compound, space group, functional, width of hyperbolic range [eV], mean interband ε2 from 800 to 2500 nm
Ag₆Ga₈Sn, R-3, r2SCAN, 0.00, 85
CaLa₂MgN, P4/mmm, r²SCAN+rVV10, 0.00, 20
Y5HfAs6, C2/m, r2SCAN, 0.00, 3.1
SrPd₅Te₂, Immm, r2SCAN, 0.00, 27
Y2AgGa3, Fmmm, r2SCAN, 0.00, 24
AgZn₂Al, Pmm2, r2SCAN, 0.00, 67
La₃Ag₄Zn₄, Immm, r2SCAN, 0.00, 47
Na₄Pb, I4/m, r2SCAN, 0.00, 22